First-principles data

Crystal	Symmetry	Method	Remark	Result
CuFeCm₂O₆	No. 14	r2SCAN+U	-	cell volume V (20 atoms) 230.8 Å³
La₂ZnSnBi₃ intermetallic	No. 115	PBEsol	-	cell volume V (Z = 1) 202.9 Å³
PbMnBr2I2	C2/m	HSE06+D3(BJ)	-	cell volume V 395.8 Å³; number of atoms in the cell 12; volume per atom 32.99 Å³
ordered Ta₀.₅Nb₀.₅HfSi₂	No. 47	PET-OMAD-S (machine-learned potential)	-	cell volume V (8 atoms) 130.5 Å³; volume per atom 16.31 Å³
KO₈S₂Sc	No. 166	PBE0	-	cell volume V (hexagonal axes) 588.6 Å³; number of formula units Z 3
In₅GaAlSb₇ (indium gallium aluminum antimonide)	No. 160	PET-MAD-S 1.6 (machine-learned potential)	-	cell volume V (hexagonal axes) 1123 Å³; number of atoms in the cell 42
CsRbO (cesium rubidium oxide)	No. 166	rev-vdW-DF2	-	cell volume V (hexagonal axes) 553.9 Å³; number of formula units Z 6
SnSi2O6	C222	PBEsol	-	cell volume V 292.7 Å³; number of formula units Z 2
Ga2Al3Sb4P	Cm	r2SCAN	-	cell volume V 545.9 Å³; number of formula units Z 2
ordered Mg₀.₄Hg₀.₆S₀.₈Se₀.₂	No. 160	PBE	-	cell volume V (hexagonal axes) 783.6 Å³; number of atoms in the cell 30
SrRh₂Ge₂ (strontium rhodium germanide)	No. 139	HSE06	-	cell volume V 189.1 Å³; number of atoms in the cell 10
HgTe	P3221	rev-vdW-DF2	-	cell volume V (6 atoms) 193.1 Å³; volume per atom 32.18 Å³
KIr₂Si₂ (potassium iridium silicide)	No. 139	r2SCAN	-	cell volume V 186.1 Å³; number of formula units Z 2; volume per atom 18.61 Å³
ZnGa₂SnAs₄ (zinc gallium tin arsenide)	No. 121	r2SCAN	-	cell volume V 384.0 Å³; number of atoms in the cell 16
HfRu₂Si₂ (hafnium ruthenium silicide)	No. 139	r2SCAN	-	cell volume V 153.2 Å³; number of atoms in the cell 10
Cl₄GeH₁₂S₁₂Zn₇	No. 5	r2SCAN	-	cell volume V 1357 Å³; number of formula units Z 2; volume per atom 18.85 Å³
NiTe (nickel telluride)	No. 87	SevenNet-l3i5 (machine-learned potential)	-	cell volume V 316.1 Å³; number of formula units Z 8
RuAl₃ intermetallic	No. 129	PBEsol	-	cell volume V (Z = 2) 114.1 Å³
LiSrS (lithium strontium sulfide)	No. 129	r2SCAN	-	cell volume V (6 atoms) 166.6 Å³
C₄Nb₂SiTi	No. 156	HSEsol+SOC	-	cell volume V 100.4 Å³; number of formula units Z 1
BaMg6Si2As2	R-3m	r2SCAN	-	cell volume V (hexagonal axes, Z = 3) 784.1 Å³
LuNiIn2	Cmcm	r2SCAN	-	cell volume V 318.7 Å³; number of atoms in the cell 16
FeCo2Al4	I4/mmm	r2SCAN	-	cell volume V (Z = 2) 182.3 Å³
Cd₃S₂Te	No. 156	PBE	-	cell volume V 175.2 Å³; number of formula units Z 1
rock-salt CaSe	No. 225	r2SCAN	-	cell volume V (8 atoms) 210.0 Å³; volume per atom 26.25 Å³
Zr2Ni2P3	C2/m	r2SCAN	-	cell volume V (28 atoms) 421.7 Å³
Nb₃S₃Se	No. 11	r2SCAN	-	cell volume V 279.2 Å³; number of atoms in the cell 14
Sr2PdHg	Fm-3m	r2SCAN+rVV10	-	cell volume V 442.4 Å³; number of formula units Z 4; volume per atom 27.65 Å³
SrSnSe₂ (strontium tin selenide)	No. 8	HSE06	-	cell volume V (Z = 2) 238.8 Å³
α-quartz GeO₂	-	LDA	-	cell volume V (9 atoms) 115.5 Å³
ordered ScAs₀.₇₅P₀.₂₅	No. 221	r2SCAN	-	cell volume V (8 atoms) 161.3 Å³; volume per atom 20.17 Å³
Nb₂Fe₃Co intermetallic	No. 194	GAM	doubtful	cell volume V (Z = 2) 166.5 Å³